Computed values

Calculations on LiSrSnN (I4mm) with DFT (r2SCAN) yield a Bader partial charge averaged over Li sites of 0.86 e, a Bader partial charge averaged over Sr sites of 1.42 e, a Bader partial charge averaged over Sn sites of -0.46 e and a Bader partial charge averaged over N sites of -1.82 e.
Calculations on triclinic Mo2GdKO8(001) (outermost layer K, subsurface O, from the bulk band edges) with DFT (r2SCAN) yield a surface IP of 6.00 eV.
With r2SCAN+rVV10, we obtain for CsCl-type NdZn(100) on bcc Nb(100) a separation work of 3.32 J/m^2, a minimum atom–atom distance between film and substrate of 2.59 angstrom and a work function difference (film minus the substrate) of 0.40 eV.
With r2SCAN+U, we obtain for NiHgF6 (R-3) a bulk modulus divided by modulus of rigidity of 2.61, a speed of longitudinal sound waves of 3.04 km/s, a transverse acoustic velocity of 1.53 km/s, an average sound speed v_avg of 1.72 km/s, a Debye temperature of 220 K and a κph,min of 0.63 W/m-K.
Calculations on InGeSb (Pbcn) with r2SCAN+rVV10 yield a theoretical energy band gap of 0.00 eV.
Calculations on an amorphous B0.9Al0.1O1.5 gate dielectric on Si with dielectric-dependent PBE0 (remark: a learned potential made the glass; this method failed its lab check) yield a theoretical gate dielectric bandgap of 10.032 eV.
Calculations on AlY3H (Pm-3m) with DFT (r2SCAN) yield a highest magnetic moment on any atom of 0.21 Bohr magnetons, a μ_0M_s of 0.23 T and an absolute DOS spin polarization at EF of 3 %.
With a dielectric-dependent hybrid + spin-orbit coupling, we obtain for a K0.5Ag0.5Nb0.75Sb0.25O3/KNbxSb1−xO3 (x = 0.25) heterostructure, pseudomorphic on KTaO3(001) (remark: this method failed a lab check: barrier for electrons) a conduction band step from the first layer to the second layer of -0.331 eV.
Calculations on holes in TiCu2Te3 (C2/m) with r2SCAN + spin-orbit coupling (remark: The undoped crystal's own electrons and holes change the coefficient by 10 μV/K or more up to 10²⁰ per cm³ at 300 K, up to 10²⁰ at 600 K and up to 10²⁰ at 900 K, and the second set's often at heavier doping and lower temperature too. Those values hang on the overlap, and on giving electrons and holes the same relaxation time. r2SCAN can close a real gap) yield a maximum power factor per unit relaxation time (PF/τ) at 300 K of 5.1 ×10¹⁰ W/(m K² s), a maximum power factor per unit relaxation time (PF/τ) at 600 K of 13 ×10¹⁰ W/(m K² s) and a maximum power factor per unit relaxation time (PF/τ) at 900 K of 21 ×10¹⁰ W/(m K² s).
With DFT (r2SCAN), we obtain for TiSr2SiO6 (P-1) a theoretical energy band gap of 2.39 eV.
Calculations on RhF3 (R-3c) (at 300 K) with DFT (r2SCAN) yield a cutoff frequency for 50% of the phonon heat transport of 82 cm-1 and a cutoff frequency for 90% of the phonon heat transport of 160 cm-1.
With DFT (PBEsol), we obtain for ZnCdMgO3 (P63mc) (remark: doubtful) an ε(0) of 9.8.
With DFT (r2SCAN), we obtain for monoclinic YLiO2 (P21/c) an incompressibility of 112 GPa.
Calculations on Y2AsSe (Pmmn) with DFT-LDA yield a lowest ω_opt(Γ) (< 0 if imaginary) of 77.69 cm-1.
Calculations on GaZn2V (P4/mmm) with DFT (r2SCAN) yield a cell length a of 3.755 angstrom and a cell parameter along the c axis of 3.884 angstrom.
Calculations on K2TeSe2 (Cmc21) with r2SCAN+rVV10 yield an average Bader volume per K atom of 21.6 Å³, an average Bader volume per Te atom of 36.0 Å³ and an average Bader volume per Se atom of 38.7 Å³.
Calculations on VFeMg30O32 (P4/mmm) with r2SCAN+U yield a separation of the two highest valence bands in the VBM spin channel of 0.01 eV and a magnitude of the VBM offset between spin channels of 1.06 eV.
With DFT-LDA, we obtain for CrB-type VB (Cmcm) (-4.5% uniaxial strain along [010]) a density of states within about 0.2 eV of the Fermi energy of 0.293 states/eV per atom and an average band velocity magnitude at EF of 3.698 10⁵ m/s.
With r2SCAN+U, we obtain for V12PbO30 (P1) a V/N of 12.5 Å³ per atom.
Calculations on α-SeO2(100) contacted by bcc Ta(110) with r2SCAN+rVV10 with HSE06 band edges (remark: this method failed a lab check: a barrier's change between two metals on one substrate) yield a barrier height ΦBn of 1.80 eV and a barrier height ΦBp of 3.22 eV.
Calculations on AlGaTi (I41/amd) with DFT (r2SCAN) yield a Ti-3d N(EF) per eV per Ti atom of 0.65, a Ga-4s N(EF) per eV per Ga atom of 0.006, a Ga-4p N(EF) per eV per Ga atom of 0.077 and an Al-3p N(EF) per eV per Al atom of 0.087.
Calculations on cubic Yb(111) on fluorite CaF2(111) with r2SCAN+rVV10 (remark: this method failed a lab check: work of separation) yield a separation work of 0.87 J/m^2.
Calculations on orthorhombic CuSbS2(001) contacted by rock-salt InTe(100) with r2SCAN+rVV10 with HSE06 band edges (remark: this method failed a lab check: a barrier's change between two metals on one substrate) yield a barrier height ΦBn of 0.53 eV and a barrier height ΦBp of 1.11 eV.
With r2SCAN+rVV10, we obtain for BaSbI (Cmcm) a reflectance trough wavelength of 500 nm and a reflectance at the dip minimum of 11 %.
Calculations on Mo replacing Nb (MoNb) in RbB2NbO6 (Pmn21) (1 in 4) with DFT (r2SCAN) yield a theoretical width of the largest electronic gap close to EF of 2.339 eV and a theoretical energy separation between the highest filled and lowest empty states of 0.929 eV.
Calculations on Mg2SnSe4 (Fd-3m) with MACE-MPA-0 (machine-learned potential) yield an incompressibility of 50 GPa.
Calculations on RbLaS2O8 (P2/c) with DFT (r2SCAN) yield a magnitude of the La quadrupole coupling constant of 34.2 MHz, a highest NQR transition frequency for La of 6.95 MHz, a main component Vzz of the EFG tensor at S of -3.00 ×10²¹ V/m², an EFG asymmetry parameter η at the S site of 0.94, a magnitude of the S quadrupole coupling constant of 5.04 MHz and a highest NQR transition frequency for S of 2.87 MHz.
With DFT (r2SCAN), we obtain for Sr5GeP2 (Pnma) a ρ_calc of 3.75 g/cc, a formation energy with respect to competing phases of 40 meV/atom and a cohesion energy of 3.44 eV per atom.
Calculations on SnAu2BaSeS3 (P1) with r2SCAN and r2SCAN+rVV10 (remark: signs depend on the cell's orientation) yield an electro-optic coefficient r12 of -0.82 pm/V, an electro-optic coefficient r61 of -0.66 pm/V, an electro-optic coefficient r63 of -0.64 pm/V, an electro-optic coefficient r41 of 0.58 pm/V, an electro-optic coefficient r51 of -0.26 pm/V and an electro-optic coefficient r42 of 0.08 pm/V.
With HSE06 + spin-orbit coupling, we obtain for holes in V2BaO6 (C2/m) (remark: The holes are so heavy that they may hop rather than move in bands, which the calculation assumes) a maximum power factor per unit relaxation time (PF/τ) at 300 K of 13 ×10¹⁰ W/(m K² s), a maximum power factor per unit relaxation time (PF/τ) at 600 K of 16 ×10¹⁰ W/(m K² s) and a maximum power factor per unit relaxation time (PF/τ) at 900 K of 17 ×10¹⁰ W/(m K² s).
With DFT (r2SCAN), we obtain for CoTi4N2 (Cmcm) an average Bader volume per Ti atom of 9.8 Å³, an average Bader volume per Co atom of 19.7 Å³ and an average Bader volume per N atom of 11.6 Å³.
Calculations on Al7Zn4Y3 (C2/m) with DFT (r2SCAN) yield a closest Zn–Al contact distance of 2.50 angstrom and a closest Y–Zn contact distance of 3.04 angstrom.